DFT results

CsK3Li2Sb2 (space group Pm) by PET-MAD-S 1.6 (machine-learned potential) -> conventional cell volume 300.3 Å³, number of formula units Z 1, volume per atom 37.53 Å³
PuNi3-type YIr3 by r2SCAN -> conventional cell volume (hexagonal axes) 631.8 Å³, number of atoms in the cell 36
NaPb2LaS4 (space group I4/mmm) by r²SCAN+rVV10 -> conventional cell volume 408.6 Å³, number of atoms in the cell 16
silver selenide (space group P-3m1) by WC -> conventional cell volume (3 atoms) 59.31 Å³, volume per atom 19.77 Å³
MoPt2-type CrNi2 (space group Immm) by LDA -> conventional cell volume (Z = 2) 61.09 Å³
Pd3Zn (space group Pm-3m) by r2SCAN -> conventional cell volume (Z = 1) 58.08 Å³
KLi2As (space group Pmmn) by LDA -> conventional cell volume 173.2 Å³, number of formula units Z 2
NaLiSrBr4 (space group Cm) by r2SCAN -> conventional cell volume (Z = 2) 440.5 Å³